Simulation summary

post-perovskite NaZnF3 (space group Cmcm) by DFT-r2SCAN => one-dimensional r.m.s. amplitude of vibration of sodium atoms at 298 K 0.125 Å, one-dimensional r.m.s. amplitude of vibration of zinc atoms at 298 K 0.089 Å, one-dimensional r.m.s. amplitude of vibration of fluorine atoms at 298 K 0.104 Å